Simulation summary

Calculations on Zr2NbN (P63/mmc) with r²SCAN+D3(BJ)-ATM yield a conventional cell volume (8 atoms) of 133.8 Å³.
With r2SCAN meta-GGA, we obtain for copper cadmium germanium selenide (Pmn21) a conventional cell volume (Z = 2) of 369.7 Å³.
Calculations on Ge1 Hf1 O8 Zr2 (Amm2) with r2SCAN meta-GGA yield a conventional cell volume of 263.3 Å³ and a number of atoms in the cell of 24.
Calculations on cesium tin(IV) chloride (I4/mmm) with MACE-MPA-0 (machine-learned potential) yield a conventional cell volume of 623.3 Å³ and a number of formula units Z of 2.
With HSE06+D3, we obtain for Mo2 Se3 Te3 W1 (Cm) a conventional cell volume (Z = 2) of 408.5 Å³.
With MACE-MPA-0 (machine-learned potential), we obtain for LaCoPdSb2 (P4/nmm) a conventional cell volume of 214.2 Å³ and a number of formula units Z of 2.
Calculations on ruthenium aluminide (R-3m) with PET-OMAD-S (machine-learned potential) yield a conventional cell volume (hexagonal axes, Z = 3) of 78.92 Å³ and a volume per atom of 13.15 Å³.
Calculations on Al2 Ga1 P3 (P3m1) with PET-OMat-S+D3(BJ) (machine-learned potential) yield a conventional cell volume (Z = 1) of 121.4 Å³.
With PET-MAD-S 1.6 (machine-learned potential), we obtain for Hf1 Mo1 N4 Ti2 (I-4m2) a conventional cell volume of 163.0 Å³, a number of atoms in the cell of 16 and a volume per atom of 10.19 Å³.
Calculations on Ba3 Cl1 K1 S3 (R3m) with vdW-DF-cx yield a conventional cell volume (hexagonal axes, Z = 3) of 779.5 Å³.
Calculations on brunogeierite (GeFe2O4) with MACE-MPA-0 (machine-learned potential) yield a conventional cell volume (Z = 8) of 630.6 Å³.
Calculations on Mg4 Nb1 O9 Ta1 (P3c1) with DFT (PBEsol) yield a conventional cell volume (30 atoms) of 322.3 Å³.
With DFT (PBEsol), we obtain for Ga5Al5C6N2 (P3m1) a conventional cell volume of 210.5 Å³ and a number of formula units Z of 1.
Calculations on K3ScBi2 (Ibam) with r²SCAN+rVV10 yield a conventional cell volume (Z = 4) of 981.1 Å³.
Calculations on At1 Cl2 Cs1 Cu2 (P21/m) with r²SCAN+rVV10 yield a conventional cell volume of 337.1 Å³ and a number of atoms in the cell of 12.
Calculations on Br12 Pt1 Rb4 Zr1 (P-3m1) with DFT (PBE) yield a conventional cell volume of 677.6 Å³ and a number of formula units Z of 1.
Calculations on I7 K1 Li6 (Cmc21) with r²SCAN+rVV10 yield a conventional cell volume of 1945 Å³ and a number of atoms in the cell of 56.
Calculations on rubidium tribromide (I4/mcm) with r2SCAN meta-GGA yield a conventional cell volume of 605.9 Å³, a number of formula units Z of 4 and a volume per atom of 37.87 Å³.
With PET-OMat-S (machine-learned potential), we obtain for 2H-BaCoO3 (P63/mmc) a conventional cell volume (10 atoms) of 136.2 Å³.
With PET-MAD-S 1.6 (machine-learned potential), we obtain for Ba4 O7 S1 Sn2 (C2/m) a conventional cell volume of 511.9 Å³, a number of atoms in the cell of 28 and a volume per atom of 18.28 Å³.
Calculations on Au1 La1 Pd1 Rh1 (Pmmm) with DFT (PBEsol) yield a conventional cell volume (Z = 1) of 72.71 Å³.
Calculations on N1 Ta2 Zn4 (P63/mmc) with r2SCAN meta-GGA yield a conventional cell volume (14 atoms) of 197.4 Å³.
Calculations on Si1 Sn3 (I-42d) with rMS-RPBEl yield a conventional cell volume of 391.6 Å³ and a number of formula units Z of 4.
With HISS, we obtain for RaS (P63/mmc) a conventional cell volume (4 atoms) of 140.1 Å³.